DFT results

When CH7Ga3O in P-1 is calculated with HSE06+D3(BJ), the electron effective mass is 1.04 m_e.

When AmBrCl2 in Pm is calculated with r2SCAN+rVV10, the electron effective mass is 24.00 m_e.

When Cs2Pm2PaSe6 in C2/m, monoclinic is calculated with r2SCAN+rVV10, the electron effective mass is 1.40 m_e.

When Cs4CdZnPb2 in C2/m is calculated with r2SCAN meta-GGA, the electron effective mass is 0.45 m_e.

When Mg6ZnMnO8 in P4/mmm is calculated with r2SCAN+U, the electron effective mass is 0.37 m_e.

We ran r2SCAN+D3(BJ) on C4H9NO4Te in Pc, monoclinic and found that its electron effective mass is 1.25 m_e.

When MgFeCr4O8 in Cm, monoclinic is calculated with r2SCAN+U, the electron effective mass is 0.98 m_e.